Computed values

[G0W0@r²SCAN] wulfenite (PbMoO4) [I41/a], on the r2SCAN structure: calculated least direct gap = 4.51 eV
[HSE06] BaEu₂(PO₄)₂ [R3̄m, no. 166]: calculated least direct gap = 3.76 eV
[HSE06] ScAlCr₂O₆ [R3, no. 146]: calculated least direct gap = 4.44 eV
[HSE06] Hg₂XeF₆ [Cmce, no. 64]: calculated least direct gap = 2.42 eV
[r²SCAN+rVV10] Fr3CuCl5 [I4/mcm]: calculated least direct gap = 0.64 eV, calculated band gap with spin-orbit coupling = 0.56 eV
[HSE06] aluminum niobate [P2/c, no. 13]: calculated least direct gap = 4.90 eV, calculated band gap with spin-orbit coupling = 4.75 eV
[HSE06] CsK₂Yb(PO₄)₂ [P3̄m1, no. 164]: calculated least direct gap = 4.40 eV
[r2SCAN] Na₆Si₃OS₈ [P2₁/c, no. 14]: calculated least direct gap = 4.17 eV
[HSE06] C₅H₁₀ClN₃ [P2₁/c, no. 14]: calculated least direct gap = 5.97 eV, calculated band gap with spin-orbit coupling = 5.55 eV
[HSE06] LuBi3O6 [R-3]: calculated least direct gap = 3.58 eV, calculated band gap with spin-orbit coupling = 3.17 eV, calculated least direct gap with spin-orbit coupling = 3.28 eV
[GW (G0W0@r²SCAN)] pseudowollastonite-type strontium metasilicate: calculated least direct gap = 7.90 eV, quasiparticle weight at valence top = 0.80, quasiparticle weight at conduction bottom = 0.87, calculated band gap with spin-orbit coupling = 7.85 eV, calculated least direct gap with spin-orbit coupling = 7.90 eV
[r²SCANh] NaCeP₂Se₆ [P2₁/c, no. 14]: calculated least direct gap = 2.73 eV
[QSGW] Cs₂Hg₃I₈ [Cm, no. 8], on the r2SCAN+rVV10 structure: calculated least direct gap = 3.90 eV
[HSE06] SrB2O4 [Cccm]: calculated least direct gap = 6.82 eV, calculated band gap with spin-orbit coupling = 6.82 eV
[HSE06] wurtsalt ZnZrN2 [P3m1]: calculated least direct gap = 3.93 eV
[HSE06] Sr₃Mo₂O₉ [R3̄c, no. 167]: calculated least direct gap = 4.27 eV